First-principles data

* Ag2HgSnS2Se2 (Fmm2), As substituting for S, 25% As: LDA (remark: doubtful) total magnetization of the cell 0.000 Bohr magnetons, maximum spin magnetic moment on a single atom 0.000 Bohr magnetons
* Bi$_2$OS$_2$ (P4/nmm, tetragonal), C$_{\mathrm{S}}$ (4-fold site), 25% C: rVV10 (remark: doubtful: the moment doesn't fit the electron count, so bands are partly filled on this k-mesh) total magnetization of the cell 1.276 Bohr magnetons, maximum spin magnetic moment on a single atom 0.755 Bohr magnetons
* SrO$_6$Br$_2$ (Cc, monoclinic), N$_{\mathrm{O}}$ (site 6 of 6), 1 in 24: r²SCAN+rVV10 total magnetization of the cell 1 Bohr magnetons, maximum spin magnetic moment on a single atom 0.601 Bohr magnetons
* La2Se3 (R-3c), P substituting for Se, 16.7% P: TM total magnetization of the cell 1 Bohr magnetons, maximum spin magnetic moment on a single atom 0.301 Bohr magnetons
* keatite (SiO2) (P43212), Yb substituting for Si (site 1 of 2), 1 in 12: TASK total magnetization of the cell 2 Bohr magnetons, maximum spin magnetic moment on a single atom 1.007 Bohr magnetons
* Cd$_7$Se$_5$Te$_2$ (I$\bar{4}$m2, tetragonal), Cd$_{\mathrm{Te}}^{×}$, 28-atom cell: HSE06 (remark: doubtful) total magnetization of the cell 0.000 Bohr magnetons
* Sn$_2$GeSi$_5$ (P3m1, trigonal), Sb$_{\mathrm{Ge}}$ (site 2 of 2), 1 in 6: r2SCAN (remark: doubtful) total magnetization of the cell 0.367 Bohr magnetons, maximum spin magnetic moment on a single atom 0.021 Bohr magnetons
* Cd$_4$SeTe$_3$ (Pc, monoclinic), Bi$_{\mathrm{Te}}$ (site 2 of 3), 1 in 12: PBEsol (remark: doubtful) total magnetization of the cell 0.997 Bohr magnetons, maximum spin magnetic moment on a single atom 0.249 Bohr magnetons
* Ba$_2$In$_2$O$_5$ (C2/c, monoclinic), V$_{\mathrm{In}}^{×}$, 36-atom cell: PBEsol+D3 total magnetization of the cell 3 Bohr magnetons, maximum spin magnetic moment on a single atom 0.814 Bohr magnetons
* zinc-blende BeSe (F-43m), Sn substituting for Se, 1 in 27: r2SCAN total magnetization of the cell 2 Bohr magnetons
* In$_2$Ga$_5$AlP$_8$ (P3m1, trigonal), V$_{\mathrm{Ga}}^{×}$ (site 4 of 5), 48-atom cell: r2SCAN (remark: doubtful) total magnetization of the cell 1 Bohr magnetons
* Ti$_2$TaCo$_3$ (P4/mmm, tetragonal), Hf$_{\mathrm{Ti}}$, 1 in 8: AM05 (remark: doubtful) total magnetization of the cell 0.006 Bohr magnetons, maximum spin magnetic moment on a single atom 0.002 Bohr magnetons
* 6H-SiC (P6$_3$mc, hexagonal), Li$_{\mathrm{Si}}$ (site 1 of 3), 1 in 24: PBEsol (remark: doubtful: the moment doesn't fit the electron count, so bands are partly filled on this k-mesh) total magnetization of the cell 0.884 Bohr magnetons, maximum spin magnetic moment on a single atom 0.165 Bohr magnetons
* AgNCO (P2$_1$/m, monoclinic), As$_{\mathrm{Ag}}$, 1 in 8: r²SCAN+rVV10 total magnetization of the cell 2 Bohr magnetons, maximum spin magnetic moment on a single atom 0.608 Bohr magnetons
* In$_2$Ga$_2$P$_3$As (Amm2, orthorhombic), V$_{\mathrm{Ga}}^{×}$ (next to 2 As and 2 P), 32-atom cell: PBEsol (remark: doubtful) total magnetization of the cell 0.224 Bohr magnetons, maximum spin magnetic moment on a single atom 0.024 Bohr magnetons
* In4Ga2TeSe5 (P3m1), Ge substituting for Ga (next to 1 In and 3 Se), 1 in 6: TASK total magnetization of the cell 1 Bohr magnetons, maximum spin magnetic moment on a single atom 0.195 Bohr magnetons
* Mg3Cd2HgS6 (P3m1), Ga substituting for Hg, 1 in 4: PBEsol (remark: doubtful: the moment doesn't fit the electron count, so bands are partly filled on this k-mesh) total magnetization of the cell 0.554 Bohr magnetons, maximum spin magnetic moment on a single atom 0.038 Bohr magnetons
* CsVN$_2$ (Fd$\bar{3}$m, cubic), Vac$_{\mathrm{V}}^{×}$, 32-atom cell: mBEEF total magnetization of the cell 5 Bohr magnetons, maximum spin magnetic moment on a single atom 0.457 Bohr magnetons
* KTlTe$_2$ (I4/mcm, tetragonal), Pb$_{\mathrm{Tl}}$, 1 in 8: r²SCAN+rVV10 (remark: doubtful) total magnetization of the cell 0.500 Bohr magnetons, maximum spin magnetic moment on a single atom 0.061 Bohr magnetons
* InGa$_3$Te$_2$Se$_2$ (P3m1, trigonal), In$_{\mathrm{Se}}^{×}$ (site 3 of 4), 48-atom cell: rVV10 (remark: doubtful: the moment doesn't fit the electron count, so bands are partly filled on this k-mesh) total magnetization of the cell 0.750 Bohr magnetons, maximum spin magnetic moment on a single atom 0.090 Bohr magnetons
* NiO (Fm-3m), Au substituting for Ni, 12.5% Au: v2-sregTM (remark: not the ground state; doubtful: the moment doesn't fit the electron count, so bands are partly filled on this k-mesh) total magnetization of the cell 12.84 Bohr magnetons, maximum spin magnetic moment on a single atom 1.655 Bohr magnetons
* MgCd6Se3Te4 (R3m), Bi substituting for Cd (site 5 of 6), 1 in 18: PBEsol (remark: doubtful) total magnetization of the cell 0.333 Bohr magnetons, maximum spin magnetic moment on a single atom 0.096 Bohr magnetons
* In$_3$NPAs (Cm, monoclinic), V$_{\mathrm{In}}^{×}$ (next to 2 N), 36-atom cell: r2SCAN (remark: doubtful: the moment doesn't fit the electron count, so bands are partly filled on this k-mesh) total magnetization of the cell 0.681 Bohr magnetons, maximum spin magnetic moment on a single atom 0.258 Bohr magnetons
* Na3Sr2CaSb2Bi (Amm2), neutral Bi vacancy, 36-atom cell: r2SCAN total magnetization of the cell 1 Bohr magnetons, maximum spin magnetic moment on a single atom 0.081 Bohr magnetons
* D03 Fe$_3$Si, Cd$_{\mathrm{Fe}}$ (next to 8 Fe), 1 in 24: LDA (remark: doubtful) total magnetization of the cell 34.43 Bohr magnetons
* La$_4$Ti$_3$O$_{12}$ (R$\bar{3}$, rhombohedral), Mo$_{\mathrm{Ti}}$ (site 2 of 2), 1 in 6: r²SCAN+rVV10 total magnetization of the cell 2 Bohr magnetons
* BaSc$_2$O$_4$ (Cmcm, orthorhombic), N$_{\mathrm{O}}$ (next to 3 Sc), 1 in 24: PBEsol total magnetization of the cell 1 Bohr magnetons, maximum spin magnetic moment on a single atom 0.608 Bohr magnetons
* Sr$_3$GeO$_5$ (P$\bar{4}$3m, cubic), V$_{\mathrm{Sr}}^{×}$, 36-atom cell: Hartree-Fock total magnetization of the cell 2 Bohr magnetons, maximum spin magnetic moment on a single atom 0.968 Bohr magnetons
* ramsdellite TiO$_2$ (Pnma, orthorhombic), P$_{\mathrm{O}}$ (site 1 of 2), 1 in 16: DD-RSH-CAM total magnetization of the cell 1 Bohr magnetons, maximum spin magnetic moment on a single atom 0.386 Bohr magnetons
* MgAg$_2$GeS$_4$ (I$\bar{4}$, tetragonal), P$_{\mathrm{S}}$, 1 in 16: MS0 total magnetization of the cell 0.998 Bohr magnetons, maximum spin magnetic moment on a single atom 0.237 Bohr magnetons
* HfCrFeAl (F$\bar{4}$3m, cubic), B$_{\mathrm{i}}^{×}$, 32-atom cell: SCAN+rVV10 (remark: doubtful) total magnetization of the cell 25 Bohr magnetons, maximum spin magnetic moment on a single atom 3.459 Bohr magnetons
* ScTaFe$_4$ (F$\bar{4}$3m, cubic), Hf$_{\mathrm{Ta}}$, 1 in 4: HISS (remark: doubtful) total magnetization of the cell 31 Bohr magnetons